Simulation summary

WMo3Se4Te4 [P3m1] was studied in r2SCAN+rVV10, where its cell volume equals 276.4 Å³ and its number of formula units Z equals 1.